[HSE06] Cs₂U₃(HPO₃)₄(PO₄)₂ (space group C2/m, monoclinic): calculated band gap = 3.38 eV
[r2SCAN+rVV10 shifted to the HSE06 gap] SnSe (space group I4/m): calculated onset above band gap = 0.41 eV, onset of direct absorption at 10 per μm = 2.10 eV, direct absorption at 589 nm = 10 per μm, efficiency of an ideal solar cell 0.5 μm thick by direct absorption = 20.1 %
[HSE06] ScOsGe (scandium osmium germanide) (space group P6̄2m, hexagonal), (101̄0) surface, 12.0 Å thick film: calculated band gap = 0.00 eV
[HSE06] Zr₆In₃C₂As (space group Cm, monoclinic): density of states within about 0.4 eV of the Fermi level = 0.355 states/eV per atom, energy of mixing from Zr2InAs and Zr2InC in the R3m structure = 62.3 meV/atom
[GW (G₀W₀@r2SCAN)] Cs₂TlFeF₆ (cesium thallium iron fluoride) (space group Fm3̄m, cubic): calculated least direct gap = 5.24 eV, quasiparticle weight at valence top = 0.79, quasiparticle weight at conduction bottom = 0.68
[r²SCAN] AgBi3O6 (space group P2/m), (110) surface, ending in O over O and O: surface energy = 0.40 J/m²
[HSE12] LaPtSi (lanthanum platinum silicide) (space group I4₁md, tetragonal), -1.5% biaxial strain parallel to (001): density of states within about 0.2 eV of the Fermi level = 0.409 states/eV per atom, mean in-plane stress, positive in tension = -2.458 GPa
[r²SCAN] La2VAgN (space group P4/mmm): reflectance (450 nm) = 45 %, reflectance (550 nm) = 50 %, reflectance (633 nm) = 52 %, reflectance (650 nm) = 51 %
[r²SCAN] AgH3C5O3S (space group P-1): mean electron mass = 7.00 electron masses
[PBEsol] L12 HfPt₃ (space group Pm3̄m, cubic): lowest optical phonon at the zone centre (negative if imaginary) = 118.0 cm⁻¹
[r²SCAN] Ta-Nb-Al compound Ta₃Nb₂Al (space group Cmmm, orthorhombic): mean Bader basin volume (Ta) = 19.0 Å³, mean Bader basin volume (Nb) = 16.9 Å³, mean Bader basin volume (Al) = 14.8 Å³
[HSE06] tungsten diboride (space group R3̄m, rhombohedral): density of states within about 0.4 eV of the Fermi level = 0.123 states/eV per atom
[PBEsol+DMFT] WMoS4 (space group P-6m2), -2% uniaxial strain along [11-20]: largest lasting moment of a d shell in the paramagnet = 0.000 μB, largest instantaneous moment of a d shell = 1.722 μB
[RPA@PBEsol] Mn-Fe-Pb compound MnFePb₂ (space group P4/mmm, tetragonal) (remark: doubtful: it includes the strain energy of another functional's geometry): energy of formation = 0.45 eV per atom
[r2SCAN+U] Ca₃CoRhO₆ (calcium cobalt rhodium oxide) (space group C2/c, monoclinic): gap slope with pressure = -3.8 meV/GPa, calculated gap slope with log volume = 0.47 eV, calculated least direct gap slope with log volume = 0.13 eV, log moment slope with log volume = 0.04, hydrostatic bulk modulus = 126 GPa
[r²SCAN] La-Ga-Sn compound La₄Ga₃Sn (space group Pmm2, orthorhombic): states at Fermi level with spin-orbit coupling = 0.61 per eV per atom
[r²SCAN] La₁₀Sn₃Te₃ (lanthanum tin telluride) (space group P6̄2m, hexagonal): site moments (Sn) = -0.05 μB
[r2SCAN+rVV10 shifted to the HSE06 gap] BiCu₂InSe₄ (bismuth copper indium selenide) (space group I4̄2m, tetragonal): refractive index at long wavelengths = 3.13, electronic permittivity = 9.77, refractive index at 589 nm = 4.04, birefringence at long wavelengths = 0.114, birefringence at 589 nm = 0.212, onset of direct absorption at 1 per μm = 1.66 eV
[r2SCAN+U+rVV10] KLiVCl₆ (potassium lithium vanadium chloride) (space group C2, monoclinic): effective density of valence states at 300 K = 3.3e+20 per cm³, distance to the next valence band of its spin = 0.46 eV, distance to the valence top of the other spin = 0.54 eV
[r2SCAN+rVV10, from the Fermi surface] Ba-Pd-Pt compound Ba₆PdPt₂ (space group P3̄m1, trigonal): mean plasma frequency = 2.37 eV
[r²SCAN] Hf₂ZnN (hafnium zinc nitride) (space group P6₃/mmc, hexagonal) (remark: with most of the surface rearranged): mean surface energy of the equilibrium shape = 1.83 J/m², share of the equilibrium shape on its main form of face = 30 %, flatness of the equilibrium shape = 1, elongation of the equilibrium shape = 1.18, sphericity of the equilibrium shape = 0.94, formation energy of a 5 nm particle = -0.814 eV per atom
[r²SCAN] Pd₈Bi₂Sb (palladium bismuth antimonide) (space group C2/m, monoclinic): mean Bader basin volume (Pd) = 16.9 Å³, mean Bader basin volume (Bi) = 20.1 Å³, mean Bader basin volume (Sb) = 17.2 Å³
[r²SCAN] Mg3AuN (space group Pm-3m), neutral N vacancy, 40-atom cell: mean outward shift of the defect site's first shell of neighbours = 0.051 Å, largest shift of a host atom = 0.091 Å
[r2SCAN+rVV10] TmAgTe₂ (thulium silver telluride) (space group P3̄m1, trigonal): mean phonon frequency (Ag) = 57 cm-1, mean phonon frequency (Tm) = 93 cm-1, mean phonon frequency (Te) = 104 cm-1
[r2SCAN with HSE06 band edges] MgCd3O4 (space group P-43m), Mg vacancy (remark: further charges may be stable): zero phonon line (electron capture at charge +2) = 0.94 eV, classical barrier to nonradiative capture (electron capture at charge +2) = 0.00 eV
[r2SCAN+rVV10] Y₄SnGeTe₂ (space group I4̄m2, tetragonal): electrons per atom (filled shells, Y 4d) = 2.0, band centre from the Fermi level (filled shells, Y 4d) = -2.42 eV, electrons per atom (filled shells, Sn 5s) = 1.4, band centre from the Fermi level (filled shells, Sn 5s) = -7.04 eV, electrons per atom (filled shells, Sn 5p) = 3.3, band centre from the Fermi level (filled shells, Sn 5p) = -1.35 eV
[r²SCAN] Pt₇ZnGe₂ (platinum zinc germanide) (space group I4/mmm, tetragonal): unscreened plasma energy of free electrons = 3.88 eV, lowest plasmon = 21.17 eV, plasmonic quality −ε1/ε2 at 633 nm = 0.17, sunlight absorbed by an opaque piece = 35 %, daylight through a 10 nm film = 18 %, width of hyperbolic range = 0.00 eV
[r²SCAN] SrTi₈NbGa₂₆AlO₅ (space group I4mm, tetragonal): shear modulus = 84 GPa, Young's modulus = 206 GPa
[r²SCAN] La2MgGeO6 (space group R-3): density = 6.66 g/cm³, energy above competing phases = -22 meV/atom, cohesive energy = 6.17 eV/atom
[r²SCAN] Lu₂Cu₂O₂SeS (space group P4mm, tetragonal): energy above hull = 69 meV/atom, cohesive energy = 5.60 eV/atom, density = 8.48 g/cm³
[r²SCAN] Hf-Pd-Au compound HfPd₂Au₄ (space group C2/m, monoclinic): permittivity at 633 nm (ε1) = -1.1, permittivity at 633 nm (ε2) = 27
[SevenNet-l3i5 (machine-learned potential)] EuAuAg (space group C2/m): volume = 24.6 Å³ per atom